Ba3MnAmS6 [R-3c]; r2SCAN+rVV10; energy above hull 0.0 meV/atom; cohesive energy 4.89 eV/atom; states at Fermi level 0.32 per eV per atom; unenhanced Sommerfeld coefficient 8.2 mJ/(mol K²); density 5.29 g/cm³; formation energy with spin-orbit coupling -2.059 eV/atom
AcCu2GeSi [I4mm]; r2SCAN; energy above hull 0.0 meV/atom; cohesive energy 4.50 eV/atom; states at Fermi level 0.29 per eV per atom; unenhanced Sommerfeld coefficient 3.40 mJ/(mol K²); density 8.10 g/cm³; formation energy with spin-orbit coupling -0.527 eV/atom
ZrTiNi2Ge4 [P4mm]; r2SCAN; energy above hull 89 meV/atom; cohesive energy 4.91 eV/atom; states at Fermi level 0.59 per eV per atom; unenhanced Sommerfeld coefficient 11.04 mJ/(mol K²); density 7.40 g/cm³
Pt2Sn [I4/mmm]; r2SCAN; energy above hull 58 meV/atom; cohesive energy 5.28 eV/atom; states at Fermi level 0.33 per eV per atom; unenhanced Sommerfeld coefficient 2.37 mJ/(mol K²); density 14.61 g/cm³; formation energy with spin-orbit coupling -0.357 eV/atom
Ba2PtGa7 [P-4m2]; r2SCAN; energy above hull 43 meV/atom; cohesive energy 3.53 eV/atom; states at Fermi level 0.44 per eV per atom; unenhanced Sommerfeld coefficient 10.3 mJ/(mol K²); density 7.22 g/cm³; formation energy with spin-orbit coupling -0.561 eV/atom
BaSr2Ga [P4/mmm]; r2SCAN; energy above hull 56 meV/atom; cohesive energy 2.33 eV/atom; states at Fermi level 0.59 per eV per atom; unenhanced Sommerfeld coefficient 5.60 mJ/(mol K²); density 3.63 g/cm³
Sc3TaMn8 [P1]; r2SCAN; energy above hull 55 meV/atom; cohesive energy 3.90 eV/atom; states at Fermi level 0.76 per eV per atom; unenhanced Sommerfeld coefficient 21.4 mJ/(mol K²); density 6.58 g/cm³; formation energy with spin-orbit coupling -0.074 eV/atom
Sc2AgZn [Cmcm]; r2SCAN; energy above hull 6 meV/atom; cohesive energy 3.43 eV/atom; states at Fermi level 0.68 per eV per atom; unenhanced Sommerfeld coefficient 6.44 mJ/(mol K²); density 5.68 g/cm³
Er3Fe2Ge3 [Cmcm]; r2SCAN; energy above hull 59 meV/atom; states at Fermi level 0.51 per eV per atom; unenhanced Sommerfeld coefficient 9.60 mJ/(mol K²); density 9.04 g/cm³; net moment without 4f moments 0.00 μB per formula unit
NiAsSe [P213]; r2SCAN; energy above hull 0.0 meV/atom; cohesive energy 3.66 eV/atom; states at Fermi level 0.52 per eV per atom; unenhanced Sommerfeld coefficient 3.69 mJ/(mol K²); density 7.08 g/cm³ [measured: NiAsSe (jolliffeite, Pa-3): density 7.1 g/cm³ (calculated from X-ray cell)]
LaAuGa3 [I-4m2]; r2SCAN; energy above hull 27 meV/atom; cohesive energy 3.88 eV/atom; states at Fermi level 0.27 per eV per atom; unenhanced Sommerfeld coefficient 3.15 mJ/(mol K²); density 8.92 g/cm³; formation energy with spin-orbit coupling -0.712 eV/atom
Ca3LaZn4 [P4/mmm]; r2SCAN; energy above hull 14 meV/atom; cohesive energy 2.28 eV/atom; states at Fermi level 0.52 per eV per atom; unenhanced Sommerfeld coefficient 9.68 mJ/(mol K²); density 4.33 g/cm³
Sr2CuPdO4 [P4/mmm]; r2SCAN; energy above hull 39 meV/atom; cohesive energy 4.75 eV/atom; states at Fermi level 0.06 per eV per atom; unenhanced Sommerfeld coefficient 1.20 mJ/(mol K²); density 6.24 g/cm³
CrTi4S8 [C2/m]; r2SCAN; energy above hull 0.0 meV/atom; cohesive energy 5.03 eV/atom; states at Fermi level 0.39 per eV per atom; unenhanced Sommerfeld coefficient 12.0 mJ/(mol K²); density 3.54 g/cm³
Sc8NSe4S3 [R-3m]; r2SCAN; energy above hull 77 meV/atom; cohesive energy 5.44 eV/atom; states at Fermi level 0.44 per eV per atom; unenhanced Sommerfeld coefficient 16.6 mJ/(mol K²); density 4.48 g/cm³
La5Sn2P2 [Cmce]; r2SCAN+rVV10; energy above hull 75 meV/atom; cohesive energy 5.14 eV/atom; states at Fermi level 0.74 per eV per atom; unenhanced Sommerfeld coefficient 15.66 mJ/(mol K²); density 6.28 g/cm³; formation energy with spin-orbit coupling -1.238 eV/atom